First-principles data

Calculations on RbH2TeCl8 in P-1 with r²SCAN+rVV10 yield a shortest H–Cl distance of 1.30 Å, a shortest Te–Cl distance of 2.45 Å and a shortest Rb–Cl distance of 3.23 Å. With r²SCAN shifted to the HSE06 gap, we obtain for Pb2ZnF6 in P42/ncm a static index of refraction (electronic only) of 1.75, an optical permittivity ε_opt of 3.05, a n(589 nm) of 1.77, a birefringence in the long-wavelength limit of 0.022, a Δn at 589 nm of 0.023 and an Abbe's number of 49. Calculations on GaAs5Se6Te3 in P3m1 (+1.5% biaxial strain in the (0001) plane) with evGW0@r²SCAN yield a calculated energy band gap of 0.48 eV. Calculations on Tm4B6O15 in C2/c with r²SCAN yield a heat of formation of -3.23 eV atom⁻¹. Calculations on Zr6WGa2 in P-62m with r²SCAN yield a N(EF) with SOC of 0.64 per eV per atom. With r²SCAN, we obtain for TaRu in P4/mmm (at 12 GPa) a calculated energy band gap of 0.00 eV. Calculations on Ti3Zn2Ga in P4/mmm (+1.5% biaxial strain in the (001) plane) with PBEsol yield a lowest zone-centre optic mode frequency (negative when imaginary) of 108.8 1/cm. With r²SCAN with HSE06 band edges, we obtain for a N self-interstitial (N_i) in Y5ScN6 in C2/m (in the growth that favours it most) (remark: further charges may be stable) an energy of defect formation with the Fermi level at the gap centre of 2.90 eV. With r²SCAN+rVV10, we obtain for hexagonal Zr(10-10)/rock-salt MgO(100), fit 2 (remark: this method failed a lab check: work of separation) a W_sep of 1.20 J m-2. Calculations on negative charge carriers (e⁻) in Sr2SnO4 in Cmce with HSE06 with spin–orbit coupling yield a Seebeck coefficient S at T = 600 K and doping concentration 1e+18 cm⁻³ of -461 μV/K, a Seebeck coefficient S at T = 600 K and doping concentration 1e+19 cm⁻³ of -266 μV/K and a Seebeck coefficient S at T = 600 K and doping concentration 1e+20 cm⁻³ of -102 μV/K. Calculations on VSCl in C2/m with LDA yield a calculated energy band gap of 0.00 eV. Calculations on the (11-21) surface of LaZrTa3O11 in P6322 with r²SCAN yield a surface energy σ of 1.25 J m-2. Calculations on a Mn atom occupying a Li lattice site (Mn_Li) in LiGeBO4 in I-4 (in the growth that favours it most) with r²SCAN with HSE06 band edges (remark: further charges may be stable) yield a defect formation energy at the valence band maximum (q = +3) of -4.72 eV, a defect formation energy at the valence band maximum (q = +2) of -4.80 eV, a defect formation energy at the valence band maximum (q = +1) of -3.29 eV, a defect formation energy at the valence band maximum (q = 0) of 2.41 eV and a defect formation energy at the valence band maximum (q = -1) of 7.02 eV. With PET-OMat-S (machine-learned potential), we obtain for In3Al2As4Sb in R3m (remark: without LO-TO splitting) a highest Γ-point phonon frequency of 345 1/cm. With r²SCAN, we obtain for Pb3Sn2S5 in C2/m a unit cell dimension a of 7.241 Å, a lattice parameter b of 20.92 Å and a unit-cell parameter c of 4.175 Å. With r²SCAN, we obtain for RuP3O9 in P-1 a C44 of 55.3 GPa, a C55 of 48.7 GPa, a C66 of 19.2 GPa, a C14 of -14.7 GPa, a C15 of -5.4 GPa and a C16 of -1.6 GPa. With SCAN, we obtain for Zr2InN in P63/mmc (remark: doubtful: it includes the strain energy of another functional's geometry) a heat of formation of -1.28 eV atom⁻¹. With r²SCAN+rVV10 and r²SCAN, we obtain for MgHg3S4 in P-43m an electron polaron coupling constant α of 0.655, an Eb (electron polaron) of 15 meV, an electron polaron mass of 0.11 m_0, a Fröhlich coupling constant α for holes of 1.92, a hole polaron stabilization energy of 45 meV and a hole polaron effective mass of 1.5 m_0. With r²SCAN, we obtain for YNb3S6 in P63/mcm (at 600 K) a median speed of the phonons responsible for heat conduction along the hardest heat-flow direction of 2.2 km/s and a median relaxation time of heat-carrying phonons along the lowest-κ direction of 11 ps. With LDA, we obtain for K3GeSe3 in C2/m an average volume per atom of 29.0 A^3/atom. With r²SCAN, we obtain for MgZrAgSn in Pmmm an ε2^inter(0.5 eV) of 20, an ε2^inter(0.75 eV) of 17, an ε2^inter(1 eV) of 17, an ε2^inter(1.25 eV) of 19, an ε2^inter(1.5 eV) of 20 and an ε2^inter(2 eV) of 16. With r²SCAN shifted to the HSE06 gap, we obtain for Ca6HfS8 in Fm-3m an energy at which direct absorption first reaches 10 per micrometre of 4.10 eV, an optical absorption coefficient for vertical transitions at a wavelength of 589 nm of 0.00 per μm and a theoretical maximum power conversion efficiency of a 0.5 μm thick solar cell from direct absorption of 1.3 %. With DD-RSH-CAM, we obtain for a Mn interstitial defect (Mn_i) in ZnO a ZPL of the conduction-band-to-defect transition (initial charge state +3) of 3.19 eV, a Franck-Condon shift dFC for capture of an electron by a center of charge +3 of 1.73 eV, an avg. phonon energy (e⁻ capture at q = +3) of 62 meV, a lower bound on the Huang–Rhys factor S for electron capture in charge state +3 of 27.7, a classical nonradiative multiphonon (NMP) barrier for electron capture in charge state +3 of 0.31 eV and a vertical emission energy for radiative electron capture by the +3 state of 1.46 eV. With r²SCAN, we obtain for La2Hf2O5Se2 in I4/mmm a G-modulus of 54.3 GPa, a Young modulus of 140 GPa, a ν of 0.29, a ρ of 7.09 g cm⁻³, a bulk modulus of 110 GPa and a Ranganathan–Ostoja-Starzewski anisotropy index of 0.84. Calculations on Cs3NaSi4 in Cmcm with r²SCAN shifted to the HSE06 gap yield a static index of refraction (electronic only) of 2.65, an optical permittivity ε_opt of 7.02, a n(589 nm) of 3.26, a birefringence in the long-wavelength limit of 0.063, a Δn at 589 nm of 0.183 and an energy at which direct absorption first reaches 1 per micrometre of 2.13 eV. Calculations on CdMnOS in P4/nmm with r²SCAN (remark: not the ground state) yield a calculated energy band gap of 0.00 eV. With r²SCAN, we obtain for LuSc2ZnN in P4/mmm an electronic density of states near the Fermi level (within about 0.2 eV) of 0.611 states/eV per atom, an arithmetic mean of the Voigt and Reuss shear moduli of 83.22 GPa, a Young's modulus E in the Hill approximation of 198.9 GPa, a C11 of 208.1 GPa, a C12 of 71.71 GPa and a C13 of 46.03 GPa. Calculations on P-62m CaAgAs(10-10) on P63/mmc MoS2(0001) with r²SCAN+rVV10 with HSE06 band edges yield a valence-band offset (CaAgAs minus MoS2) of 1.14 eV. With r²SCAN+rVV10, we obtain for HgGe2I4 in R-3m a me* of 0.33 m_0. With r²SCAN+rVV10, we obtain for Ba2AgN in Cmcm an ε2^inter(3 eV) of 5.6 and an ε2^inter(5 eV) of 3.2. Calculations on a K atom occupying a Ba lattice site (K_Ba) in Ba4Nb2TeO12 in R3m (site 3a at 0 0 0.15) with r²SCAN with HSE06 band edges (remark: further charges may be stable) yield a (0/-) CTL above the VBM of 0.91 eV. With r²SCAN+rVV10, we obtain for C14H18Cl2N2O2 in P-1 a shortest H–N distance of 1.02 Å, a shortest C–H distance of 1.08 Å, a shortest C–O distance of 1.23 Å, a smallest carbon–carbon separation d_min of 1.39 Å and a shortest C–Cl distance of 1.81 Å.